Computed values

formula, symmetry, functional, reflectance (450 nm) [%], reflectance (550 nm) [%], reflectance (633 nm) [%], reflectance (650 nm) [%]
Y₆Si₂Te₃Se, C2/m, r2SCAN+rVV10, 31, 32, 36, 36
intermetallic Sc₃Au₂In, P4/mmm, DFT (r2SCAN), 42, 44, 48, 49
RhAl7, Fm-3m, DFT (r2SCAN), 74, 70, 71, 72
nickel bismuth arsenide NiBiAs, Pmn2₁, DFT (r2SCAN), 60, 62, 64, 64
intermetallic Ti₂PdAl, Cmmm, DFT (r2SCAN), 50, 53, 55, 56
zirconium palladium germanide ZrPd₇Ge₂, I4/mmm, DFT (r2SCAN), 58, 61, 59, 58
tantalum niobium gallium boride Ta₃NbGa₂B₂, P3m1, DFT (r2SCAN), 44, 46, 48, 48
copper molybdenum selenide CuMo₆Se₆, C2/m, r2SCAN+rVV10, 45, 43, 41, 41
intermetallic Sc₃Pd₄Cu, R3̄m, DFT (r2SCAN), 36, 39, 42, 44
intermetallic MgHfRuPt, F4̄3m, DFT (r2SCAN), 40, 44, 48, 51
Ti₄CuC₂S, P6̄m2, DFT (r2SCAN), 48, 43, 47, 47
NpNi2Ge2, I4/mmm, DFT (r2SCAN), 39, 42, 46, 47
intermetallic SrRh₂Zn₅, Immm, DFT (r2SCAN), 54, 62, 68, 68
intermetallic Ce₂AmBi₃, P3̄m1, r2SCAN+rVV10, 35, 38, 38, 38
yttrium magnesium sulfide YMg₂S₃, P3̄m1, DFT (r2SCAN), 15, 9, 16, 15
copper gold germanide Cu₆AuGe₂, Immm, DFT (r2SCAN), 57, 61, 64, 66
Sr2CuGa7, P-4m2, DFT (r2SCAN), 57, 60, 56, 56
HfAu3Al, Pm-3m, DFT (r2SCAN), 37, 52, 63, 65
ordered CaIn₀.₇₅Ga₀.₂₅, P4/mmm, DFT (r2SCAN), 57, 60, 70, 70
intermetallic Li₂MgIn, Fm3̄m, DFT (r2SCAN), 77, 72, 54, 50
intermetallic CoGaAl, Pnma, DFT (r2SCAN), 35, 39, 49, 50
Ca4RhN, C2/c, DFT (r2SCAN), 32, 34, 42, 42
intermetallic SrMgAg₂Zn₂, P3̄m1, DFT (r2SCAN), 58, 68, 80, 80
MgZr4Zn3, P4/mmm, DFT (r2SCAN), 57, 58, 56, 55